Calculated properties

Task: estimate the r2SCAN+rVV10 result for a SrMo2N3(041) slab [Cmmm, no. 65].
Answer: surface energy γ 0.87 J/m^2

Q: What does r2SCAN give for an AcThB2C2(011) slab [P-1, no. 2]?
A: The surface energy γ is 1.09 J/m^2.

Task: estimate the r2SCAN result for a NdPt4Ge12(301) slab [Im-3, no. 204].
Answer: surface energy γ 1.04 J/m^2

Q: What does LDA give for a Co2NiSi6(001) slab [Immm, no. 71] (22.5 Å film)?
A: The surface energy γ is 2.04 J/m^2.

Task: estimate the r2SCAN+rVV10 result for a LiBaSb(10-12) slab [P63/mmc, no. 194].
Answer: surface energy γ 0.68 J/m^2

Q: What does PBEsol give for a PtNiGe(100) slab [Pmmn, no. 59] (7.0 Å film)?
A: The surface energy γ is 1.44 J/m^2.

Q: What does PBE give for a LuGe(111) slab [Cmcm, no. 63]?
A: The surface energy γ is 0.97 J/m^2.

Q: What does PET-OMat-S (machine-learned potential) give for an ordered Sc0.5Ga0.5N(11-20) slab [P3m1, no. 156] (6.7 Å film)?
A: The surface energy γ is 1.31 J/m^2.

Task: estimate the r2SCAN result for a SrPtP(10-12) slab [P-6m2, no. 187].
Answer: surface energy γ 1.11 J/m^2

Q: What does PBEsol give for the (11-20) surface of SnPb2SeTe2 [P-3m1] (8.9 Å film)?
A: The surface energy γ is 0.34 J/m^2.

Task: estimate the PBE result for a CoCu(100) slab [C2/m, no. 12] (12.3 Å film).
Answer: surface energy γ 1.71 J/m^2

Q: What does r2SCAN give for a LaLu7Ir8(001) slab [P4/mmm, no. 123]?
A: The surface energy γ is 1.04 J/m^2.

Task: estimate the r2SCAN+rVV10 result for the (0001) surface of SrAlGeH [P3m1] (remark: may be polar).
Answer: surface energy γ 0.93 J/m^2

Task: estimate the r2SCAN result for an AlBSb2(11-20) slab [R3m, no. 160] (4.0 Å film).
Answer: surface energy γ 0.46 J/m^2

Q: What does MACE-MPA-0 (machine-learned potential) give for a Tl2VCS(11-20) slab [P-6m2, no. 187] (6.9 Å film)?
A: The surface energy γ is 0.25 J/m^2.

Q: What does SCAN give for an ordered Ga0.2Al0.8P(11-20) slab [R3m, no. 160] (5.8 Å film) (remark: doubtful: it includes the strain energy of another functional's geometry)?
A: The surface energy γ is 1.10 J/m^2.

Q: What does r2SCAN give for an AlAcO3(110) slab [Pm-3m, no. 221]?
A: The surface energy γ is 1.77 J/m^2.

Q: What does r2SCAN+rVV10 give for a KC2(0001) slab [P63/mmc, no. 194]?
A: The surface energy γ is 0.20 J/m^2.

Q: What does r2SCAN give for a ZrAu2(110) slab [I4/mmm, no. 139]?
A: The surface energy γ is 1.18 J/m^2.

Task: estimate the SCAN result for a beta-Ge3N4(0001) slab (7.8 Å film) (remark: doubtful: it includes the strain energy of another functional's geometry).
Answer: surface energy γ 2.26 J/m^2

Q: What does MACE-MPA-0 (machine-learned potential) give for an Ag3O4(010) slab [P21/c, no. 14] (13.9 Å film)?
A: The surface energy γ is 0.74 J/m^2.

Task: estimate the PET-OMat-S+D3(BJ) (machine-learned potential) result for a B3 ZnO(110) slab (8.2 Å film).
Answer: surface energy γ 1.23 J/m^2

Q: What does PBE give for a SrAlGe(10-10) slab [P-6m2, no. 187]?
A: The surface energy γ is 0.77 J/m^2.

Q: What does PBEsol give for a TaRu3C(110) slab [Pm-3m, no. 221]?
A: The surface energy γ is 2.42 J/m^2.